[PBEsol] tetragonal CsNa₂CuO₂ in I4/mmm, No. 139 (remark: doubtful): c = 9.805 Å
[r2SCAN] trigonal In₂NAs in P3m1, No. 156, +3% isotropic strain within the (101̄0) plane: c = 6.760 Å, mass density = 5.960 g/cm3, average nearest-neighbor distance ⟨dNN⟩ = 2.309 Å, minimum first-shell distance around In = 2.193 Å, maximum first-shell bond length around indium = 2.351 Å, strain perpendicular to the (101̄0) plane = -2.659 %
[r2SCAN] monoclinic Ru₅Ge in P2/m, No. 10 (remark: doubtful: the cells may differ in a second way, such as a distortion that only some of them made, so their differences needn't come from the stated change): c = 6.091 Å